Computed values

At the LDA level, WAs$_{2}$ (P6$_{2}$22) shows a unit cell volume (Z = 3) of 140.9 Å³. According to PBEsol, AlB2-type YB2 (P6/mmm) has a unit cell volume (Z = 1) of 35.46 Å³.